Formula; Space group; Method; Result; experimental value
wurtz-stannite CdLi₂S₄Sn; -; r2SCAN+rVV10; net magnetization 0.00 μB/atom; -
SnS; Ama2; vdW-DF3-opt2; "density 5.20 g/cm^3; E_hull (compound itself excluded from the hull) 13 meV per atom"; SnS (Pnma): density 5.08 g/cm³ (288 to 298 K)